Simulation summary

- LaAl in Cmcm, no. 63: DFT (r2SCAN) N(E<sub>F</sub>) 0.35 per eV per atom